First-principles data

| formula | space group | case | method | remark | result |
|---|---|---|---|---|---|
| Hf₄ZnSnC₂ | #187 | - | DFT-r2SCAN | - | volume 16.8 Å³ per atom |
| KLiThS3 | Cmcm | - | r2SCAN+rVV10 | - | shear modulus 19.4 GPa; Young's modulus 48.9 GPa; Poisson ratio 0.26; density 4.11 g/cm³; hydrostatic bulk modulus 28.7 GPa; universal anisotropy index 3.3 |
| NaNbO3/NaSbO3 on LaAlO3(001) | - | - | a dielectric-dependent hybrid with spin–orbit coupling | - | hole barrier from the first layer into the second 0.834 eV; calculated first layer's gap 3.53 eV; calculated second layer's gap 4.08 eV |
| B2 PdIn | - | point defect Ti_In, 6.25% Ti-doped | DFT-HSE06 | - | density of states within about 0.4 eV of the Fermi level 0.354 states/eV per atom |
| C₆H₂₀CuN₁₀ | #2 | - | r2SCAN+rVV10 | - | mean electron mass 21.00 electron masses |
| ZrC(100)/1L phosphorene contact | - | - | r2SCAN+rVV10 | - | unrelaxed work of separation 0.727 J/m²; spacing 2.97 Å; work function of the contact 4.091 eV; change of vacuum level on adding the sheet 0.432 eV |
| 1T-PtS2 | P-3m1 | at 300 K | r2SCAN+rVV10 | - | median free path (heat carriers) 200 nm; median speed (heat carriers) 3.1 km/s; median lifetime (heat carriers) 46 ps |
| Nb₃Zn₃C | #227 | - | DFT-r2SCAN | - | volume 14.4 Å³ per atom |
| Pr₂BC₂ | #12 | - | DFT-r2SCAN | - | energy of formation -0.42 eV per atom |
| Si₂₁.₄Li₁₁.₇Al₇.₃O₅₉.₆ glass | - | - | DFT-r2SCAN | a learned potential made the glass | static dielectric constant 5.965 |
| CaRuIrAs₂ | #119 | - | DFT-r2SCAN | - | field gradient Vzz (Ca) -1.30 ×10²¹ V/m²; field gradient's asymmetry (Ca) 0.00; quadrupole coupling size (Ca) 1.29 MHz; highest NQR line (Ca) 0.276 MHz; field gradient's asymmetry (Ru) 0.00 |
| Sc₂Mo₃O₁₂ | #60 | - | HSE06, on the structure from r2SCAN | - | electronic permittivity in HSE06 3.00 |